Calculated properties

rhombohedral Pb₂CdSnS₄ [R3m, no. 160]
functional: DFT (PBEsol)
c33: 91.16 GPa
c44: 33.11 GPa
ν (Hill average): 0.323
longitudinal sound velocity v_l (polycrystalline): 3.846 km/s
v_t (polycrystal): 1.965 km/s
θ_D from the mean sound velocity: 228.4 K